monoclinic C12H14CuN4O5 in C2
functional: r2SCAN+rVV10 and HSE06
maximum longitudinal piezoelectric stress coefficient: 0.13 C/m²
square of the maximum thickness-mode electromechanical coupling factor: 1.7 %
thin-film piezo coefficient e31f (max.): 0.19 C/m²
(e31,f²/ε)_max: 1.1 GPa

Sr2YRuO6 in Fm-3m
functional: r2SCAN
V/N: 13.9 Å3/atom

monoclinic MnLaC2 in Cc
functional: r2SCAN
ωp: 2.11 eV
Fermi velocity vF (rms): 2.63 ×10⁵ m/s
bulk resistivity × electron mean free path: 31.6 ×10⁻¹⁶ Ω m²
smallest principal plasma frequency: 1.33 eV
maximum Drude plasma frequency: 2.51 eV
best-axis ρλ: 23.4 ×10⁻¹⁶ Ω m²

Mo3Si on Si(110), with segregated Ge
functional: r2SCAN
interfacial energy σ: 1.28 J m-2

orthorhombic IrRuLa2O7 in Imma
functional: SCAN
mass density: 7.91 g/cm3

triclinic C17H14N2O2 in P-1
functional: r2SCAN+rVV10
effective mass of electrons: 13.00 mₑ

Sc3ZnO in Cmcm
functional: r2SCAN
ρ (I ∥ a) at 300 K: 25 micro-ohm cm
resistivity ρb at T = 300 K: 250 micro-ohm cm
ρ (I ∥ c) at 300 K: 73 micro-ohm cm

CaNiPu2N4 in Cmcm
functional: r2SCAN
shortest Ni–N distance: 1.90 Å
shortest Pu–N distance: 2.25 Å
shortest Ca–N distance: 2.52 Å

trigonal Sn2Zr3ScC2 in P3m1
functional: r2SCAN
ρ (I ∥ a) at 300 K: 18 micro-ohm cm
ρ (I ∥ c) at 300 K: 59 micro-ohm cm

perovskite HfBaS3
functional: r2SCAN + spin-orbit coupling
undoped electrical conductivity over relaxation time at 900 K: 0.0014 ×10¹⁸ per Ω m s

rhombohedral Zn15Mg2Y2 in R-3m
functional: r2SCAN
width of the energy range where the principal components of Re ε differ in sign: 0.00 eV
mean imaginary dielectric constant ε₂ due to interband transitions at wavelengths of 800 to 2500 nm: 49

LiTa0.875Nb0.125O3 in R3c, random solid solution
functional: HSE06
Ec(k) − E_VBM at zone-boundary k = (0, 0.5, 1): 5.34 eV
conduction band edge near k = (0, 0.12, 0.01) relative to the VBM: 5.35 eV
conduction band edge near k = (0.23, 0.38, 1) relative to the VBM: 5.40 eV
conduction band edge near k = (0.26, 0.27, 0.64) relative to the VBM: 5.47 eV
conduction band edge near k = (0.23, 0.13, 0.13) relative to the VBM: 5.54 eV

monoclinic Sr2BN2I in P21/m, temperature: 300 K
functional: r2SCAN
median vg of heat-carrying phonons along the κ_max direction: 1.2 km/s
median relaxation time τ of the heat carriers in the direction of maximum thermal conductivity: 5.9 ps

FeCo2GaN in P4/mmm
functional: r2SCAN
electric field gradient Vzz at Fe: -2.36 ×10²¹ V/m²
EFG asymmetry parameter η at the Fe site: 0.00
electric field gradient Vzz at Co: -1.62 ×10²¹ V/m²
EFG asymmetry parameter η at the Co site: 0.79
size of the Co NMR quadrupolar coupling CQ: 16.5 MHz
maximum cobalt nuclear quadrupole resonance (NQR) frequency: 3.29 MHz

Ca3Al4Sn2 in P-62m
functional: PBEsol
remark: without LO-TO splitting
highest-frequency Γ mode without LO–TO splitting: 264 cm⁻¹

trirutile Li2GeF6, vacant F site, Wyckoff 4f, x = 0.28, y = 0.28, z = 0, most favourable chemical potentials for this defect
functional: r2SCAN with HSE06 band edges
defect formation energy E^f for a mid-gap Fermi level: 0.65 eV

orthorhombic Zn2Cu3Pd3 in Pmmm
functional: r2SCAN
average Bader charge of Pd: -0.41 e
average Bader charge of Cu: 0.10 e
average Bader charge of Zn: 0.46 e

body-centered cubic Na (100)/tetragonal FeF2 (110) interface
functional: r2SCAN+rVV10 with HSE06 band edges
remark: this method failed a lab check: a barrier's change between two metals on one substrate
n-type SBH: 1.43 eV
p-type SBH: 2.28 eV

hexagonal HgCaO2 in P63/mmc
functional: DD-RSH-CAM+SOC
calculated energy gap: 5.12 eV

tetragonal Al3Ni4V in P4/mmm
functional: r2SCAN
V 3d orbital occupancy per atom: 3.9
occupied V 3d band centre relative to EF: -2.46 eV
Ni 3d orbital occupancy per atom: 8.9
occupied Ni 3d band centre relative to EF: -2.46 eV
Al 3p orbital occupancy per atom: 2.5
occupied Al 3p band centre relative to EF: -4.28 eV

trigonal Al7Ag2(11-20) slab in P-31m, thickness t = 10.2 Å
functional: SevenNet-0 (machine-learned potential)
surface energy per unit area: 0.55 J m-2

tetragonal Zn2Ag7Mg3 in I4/mmm
functional: r2SCAN
mean Mg Bader volume: 6.0 Å³
mean Ag Bader volume: 21.8 Å³
mean Zn Bader volume: 16.3 Å³

Ca3MgIn12 in P4/mmm
functional: r2SCAN
E_f: -0.33 eV atom⁻¹

Mn3Ir5 in Cmmm
functional: r2SCAN
net magnetic moment μ: 0.26 μB per atom

Ti2O in Pnnm
functional: r2SCAN
ωp: 2.36 eV
Fermi velocity vF (rms): 2.67 ×10⁵ m/s
bulk resistivity × electron mean free path: 24.9 ×10⁻¹⁶ Ω m²
smallest principal plasma frequency: 1.42 eV
maximum Drude plasma frequency: 3.25 eV
best-axis ρλ: 15.0 ×10⁻¹⁶ Ω m²

hexagonal Y3NaSiS7 in P63
functional: r2SCAN
largest squared electromechanical coupling factor for thickness-shear vibration: 24.5 %
thin-film piezo coefficient e31f (max.): 1.71 C/m²
(e31,f²/ε)_max: 13.4 GPa

Ca2Bi2Se5 in P-3m1
functional: HSE06
ε∞: 8.92
refraction index: 2.99
linear birefringence: 0.514
normal-incidence reflectivity from ε∞: 0.248
αe: 43.2 Å³ per formula unit

MgIr4Ge6 in I-42m
functional: r2SCAN
imaginary part of the interband dielectric function at 0.5 eV: 16
imaginary part of the interband dielectric function at 0.75 eV: 17
imaginary part of the interband dielectric function at 1 eV: 13
imaginary part of the interband dielectric function at 1.25 eV: 11
imaginary part of the interband dielectric function at 1.5 eV: 11
imaginary part of the interband dielectric function at 2 eV: 11

orthorhombic SrLiBS3 in Pnma
functional: r2SCAN + spin-orbit coupling
SOC-induced valence-band spin splitting: 0.00 meV
VB spin-splitting coefficient α: 0.00 eV Å
conduction-band spin splitting: 0.00 meV
spin-splitting parameter α of the conduction band: 0.00 eV Å

orthorhombic CsH2SI in Pmma
functional: r2SCAN+rVV10
m*h,∥c: 0.89 mₑ
effective mass of holes in the b direction: 1.3 mₑ
a-axis hole effective mass: 15 mₑ

trigonal ZrLa2N3 in P-3m1
functional: PET-OMAD-S (machine-learned potential)
bulk modulus: 149 GPa

Cs3Y(PO4)2 in P21, Mg on Y's site, site 2a at 0.34 0.79 0.34
functional: r2SCAN with HSE06 band edges
remark: further charges may be stable
zero-phonon line energy E_ZPL for capture of an electron by the defect with charge 0: 4.39 eV
relaxation energy for electron capture in charge state 0: 1.52 eV
mean energy of the phonons coupled to electron capture by a center of charge 0: 71 meV
classical nonradiative multiphonon (NMP) barrier for electron capture in charge state 0: 1.37 eV
peak photon energy emitted if electron capture by the 0 charge state is radiative: 2.88 eV
photoluminescence linewidth at 300 K for recombination of a conduction-band electron with the defect in charge state 0: 0.82 eV